Simulation summary

According to SG4, AgSbS (space group C2/m, #12) (remark: doubtful: it relaxed to a cell whose proportions differ from the given one's by over 8%) has a computed band-gap energy of 0.0 eV.

At the r2SCAN+rVV10 level, SrLaCuSe3 (space group Pnma, #62) shows an E_hull of 12 meV/atom, a cohesive energy of 4.90 eV per atom and a crystallographic density D_x of 5.86 g cm⁻³.

At the r2SCAN level, Sc2NpO6 (space group P4_2/mnm, #136) shows a shear modulus G of 73.1 GPa, a tensile modulus of 192 GPa, a transverse contraction ratio of 0.31, a crystallographic density D_x of 6.12 g cm⁻³, a bulk modulus B of 161 GPa and a universal anisotropy index (5G_V/G_R + K_V/K_R − 6) of 1.7.

According to r2SCAN, the (110) surface of Ta2GeSi3 (space group P4mm) has a surface formation energy of 2.1 J m⁻².

At the r2SCAN level, KBiBeF6 (space group P2_1/m, #11) shows a conduction-band effective mass of 1.90 m₀.

According to HSE06, BaAu2SiSe4 (space group C222_1, #20) (carriers: electrons) has a minimum direct CB1–CB2 splitting near the CBM (HSE06, up to 5 eV) of 0.91 eV.

At the r2SCAN+rVV10 level, non-crystalline Te0.44Ga0.3Se0.16Ge0.1 (remark: a learned potential made the glass; this method failed its lab check; its conductivities tend to be low) shows an AF thermal conductivity at 600 K of 0.165 W m⁻¹ K⁻¹.

According to r2SCAN, TaCr2C2N (space group Amm2, #38) has a cell parameter a of 2.702 Å, a length of lattice vector b of 8.395 Å, a c-axis length of 4.852 Å, a crystallographic density D_x of 9.745 g cm⁻³, an average nearest-neighbor distance of 2.084 Å and a mean separation ⟨d⟩ between tantalum and its 6 closest neighbors of 2.175 Å.

At the r2SCAN level, La2Cu3AuAs4 (space group P-4m2, #115) shows a C_abs/V of a small sphere in water (400–700 nm) of 14 μm²/μm³ and a C_abs/V of a small sphere in water (700–1350 nm) of 5.6 μm²/μm³.

At the r2SCAN+rVV10 level, ordered Sb2Se2.25S0.75 (space group P-1, #2) shows a crystallographic density D_x of 5.44 g cm⁻³, an energy relative to competing phases of 3 meV/atom and a cohesive energy of 3.09 eV per atom.

According to r2SCAN+rVV10, Y6RuI10 (space group P-1, #2) has an E_hull of 0.0 meV/atom, a cohesive energy of 4.18 eV per atom, a crystallographic density D_x of 5.05 g cm⁻³ and a formation energy per atom including spin-orbit coupling of -1.382 eV per atom.

According to r2SCAN + spin-orbit coupling, electrons in Ga2SnTe (space group I-42d) (remark: The undoped crystal's own electrons and holes change the coefficient by 10 μV/K or more up to 10¹⁸ per cm³ at 600 K and up to 10¹⁹ at 900 K, and the second set's often at heavier doping and lower temperature too. Those values hang on the gap, and on giving electrons and holes the same relaxation time. r2SCAN usually makes a gap too narrow. HSE06 gives these bands a gap of 0.56 eV) has a Seebeck coefficient at 900 K and a carrier concentration of 1e+18 cm⁻³ of -205 μV K⁻¹, a Seebeck coefficient at 900 K and a carrier concentration of 1e+19 cm⁻³ of -268 μV K⁻¹ and a Seebeck coefficient at 900 K and a carrier concentration of 1e+20 cm⁻³ of -194 μV K⁻¹.

At the r2SCAN level, NbO2 (space group C2/m) shows a bulk modulus of 183 GPa. Measurements on NbO2 (tetragonal, I41/a) find a bulk modulus of 234.55 GPa (298 K, isothermal, Hill average from single-crystal constants, ultrasonic pulse).

According to r2SCAN, ZnGeF6 (space group P-31c, #163) (for T = 300 K) has a κ_ph of 4.8 W m⁻¹ K⁻¹, a κ_L (isotopically pure) of 4.9 W m⁻¹ K⁻¹, a κ_ph with boundary scattering for 100 nm grains of 3.7 W m⁻¹ K⁻¹, a lattice thermal diffusivity of 1.7 mm²/s, a C_V per unit volume of 2.91 MJ/(m³ K) and an anharmonic linewidth/frequency (heat-capacity-weighted, %) of 2.5.

According to r2SCAN+rVV10 with HSE06 band edges, P6/mmm TiB2(0001) on F-43m GaP(110) (remark: this method failed a lab check: a barrier's change between two metals on one substrate) has an n-SBH of 1.05 eV and a p-SBH of 1.16 eV.

At the r2SCAN+rVV10 level, Cs2Li2NbTe4 (space group C222, #21) shows a spontaneous magnetization of 0.036 T and a P(E_F) of 100 %.